Calculated properties

## Pm2TeS2 (space group P-3m1)
r²SCAN+rVV10 results
nearest-neighbour Pm–S distance: 2.76 angstrom
nearest-neighbour Pm–Te distance: 3.35 angstrom

## SnFe₂Cl₆ (space group C2/m, No. 12)
r²SCAN+U results
nearest-neighbour Fe–Cl distance: 2.47 angstrom
nearest-neighbour Sn–Cl distance: 2.86 angstrom

## CoNpC₂ (space group Amm2, No. 38)
r2SCAN results
NN C–C separation: 1.39 angstrom
nearest-neighbour Co–C distance: 1.95 angstrom
nearest-neighbour Np–C distance: 2.67 angstrom

## SnPd₃Ca₂ (space group R3̄m, No. 166)
r2SCAN results
nearest-neighbour Pd–Sn distance: 2.71 angstrom
nearest-neighbour Ca–Pd distance: 3.12 angstrom